Simulation summary

| Formula | Symmetry | Functional | Result |
|---|---|---|---|
| Sr2AlHO3 | I4mm | HSE06 hybrid DFT | calculated direct gap Eg^dir 5.94 eV; calculated energy gap including spin-orbit interaction 5.25 eV |
| tetragonal InLaLi₂O₄ | No. 121 | HSE06 hybrid DFT | calculated direct gap Eg^dir 4.72 eV; calculated energy gap including spin-orbit interaction 4.62 eV |
| tetragonal CdLiFrS₂ | No. 119 | HSE06 hybrid DFT | calculated direct gap Eg^dir 3.00 eV; calculated energy gap including spin-orbit interaction 2.94 eV; calculated lowest direct energy gap with spin–orbit effects 2.94 eV |
| Cs3Nb2S11 | P21/c | r2SCAN+rVV10 | calculated direct gap Eg^dir 1.74 eV |